Crystal	Space group	Theory	Result
BaSrBi₄O₈	Cm, No. 8	rev-vdW-DF2	cell volume (28 atoms) 527.0 Å³
Pt₂Se₃S	P3̄m1, No. 164	r2SCAN+rVV10	unit cell volume 248.2 Å³; number of formula units Z 2